Simulation summary

Crystal  Space group  Case  Method  Result
Hf2(CN2)N2  P-3m1  Al on Hf's site  r2SCAN with HSE06 band edges  number of unpaired electrons in the +1 charge state 0.00; number of unpaired electrons in the 0 charge state 1; number of unpaired electrons in the -1 charge state 0.00
Ba3As2P4O16  C2/c  C on O's site, site 8f at 0.16 0.43 0.34  r2SCAN with HSE06 band edges  number of unpaired electrons in the +2 charge state 0.00; number of unpaired electrons in the +1 charge state 1; number of unpaired electrons in the 0 charge state 0.00; number of unpaired electrons in the -1 charge state 1; number of unpaired electrons in the -2 charge state 0.00
beta-silver aluminate  -  carbon replacing oxygen, 4a site at (0.12, 0.17, 0.44)  r2SCAN with HSE06 band edges  number of unpaired electrons in the +2 charge state 0.00; number of unpaired electrons in the +1 charge state 1; number of unpaired electrons in the -1 charge state 1
Cu3NbSe2S2  Cmm2  Cu on Nb's site  r2SCAN with HSE06 band edges  number of unpaired electrons in the +1 charge state 1; number of unpaired electrons in the 0 charge state 2; number of unpaired electrons in the -1 charge state 3; number of unpaired electrons in the -2 charge state 2